Hf3VC4 in I4/mmm
functional: DFT-r2SCAN
unit cell volume: 186.5 Å³
number of atoms in the cell: 16
volume per atom: 11.66 Å³

TiV3Mn8 in P-4m2, no. 115
functional: DFT-PBEsol
conventional cell volume: 139.1 Å³
number of atoms in the cell: 12

NbW4Mo5 in P4/mmm, no. 123
functional: DFT-r2SCAN
unit cell volume (Z = 1): 159.8 Å³

Mn2NAs in P-6m2, no. 187
functional: RPBE
remark: doubtful
cell volume: 45.34 Å³
number of atoms in the cell: 4

Ca3Zn5O8 in P3m1
functional: SOGGA
volume of the conventional unit cell (16 atoms): 219.2 Å³
volume per atom: 13.70 Å³

Cu3AsS4 in P-43m, no. 215
functional: DFT-r2SCAN
unit cell volume (Z = 1): 181.0 Å³

AlInO3 in R3c, no. 161
functional: DFT-PBEsol
unit cell volume (hexagonal axes): 306.4 Å³
number of atoms in the cell: 30
volume per atom: 10.21 Å³

MgCdTe2 in P3m1, no. 156
functional: PET-MAD-S 1.6 (machine-learned potential)
unit cell volume: 137.9 Å³
number of atoms in the cell: 4

Pt2S3Se in P2/m, no. 10
functional: rVV10
volume of the unit cell (12 atoms): 240.5 Å³

Cd4(NO3)F7 in Cm
functional: HSE06+D3
conventional cell volume (Z = 4): 759.0 Å³
volume per atom: 12.65 Å³

FePtPdCu in I-4m2, no. 119
functional: MS2
unit cell volume: 106.9 Å³
number of atoms in the cell: 8

MgIn3 in I4/mmm, no. 139
functional: DFT-r2SCAN
unit cell volume: 194.6 Å³
number of formula units Z: 2

Au5Zn4Ge in P4/mmm, no. 123
functional: PET-OMat-S (machine-learned potential)
remark: doubtful: it relaxed to a cell whose proportions differ from the given one's by over 8%
unit cell volume (Z = 1): 167.6 Å³

In3Al2GaSb6 in C2/m, no. 12
functional: HISS
volume of the unit cell (24 atoms): 609.2 Å³

Rb3CuSe2 in R-3c, no. 167
functional: r2SCAN+rVV10
volume of the conventional unit cell (hexagonal axes, Z = 6): 1338 Å³

FeCuS in P4/nmm, no. 129
functional: DFT-HSE06
unit cell volume: 78.82 Å³
number of formula units Z: 2
volume per atom: 13.14 Å³

V3AuN in Pm-3m, no. 221
functional: SevenNet-0 (machine-learned potential)
volume of the conventional unit cell (Z = 1): 62.59 Å³

mercury(II) sulfide in R3m, no. 160
functional: DFT-HSE06
cell volume V (hexagonal axes, Z = 9): 469.6 Å³

Sr4Bi2O in I4/mmm, no. 139
functional: DFT-r2SCAN
conventional cell volume: 443.1 Å³
number of atoms in the cell: 14

Ba3In2O5F2 in I4/mmm, no. 139
functional: DFT-r2SCAN
conventional cell volume (Z = 2): 400.9 Å³

Rh3Pt2 in R-3m
functional: DFT-r2SCAN
volume of the conventional unit cell (hexagonal axes): 216.3 Å³
number of atoms in the cell: 15

tantalum(IV) telluride in R-3m, no. 166
functional: rVV10
unit cell volume (hexagonal axes, Z = 6): 509.7 Å³

MgZn2Se3 in Imm2, no. 44
functional: PBE+D3
cell volume V (Z = 2): 286.0 Å³

NaGdO2 in I4_1/amd, no. 141
functional: PBEsol+U
cell volume V: 225.6 Å³
number of atoms in the cell: 16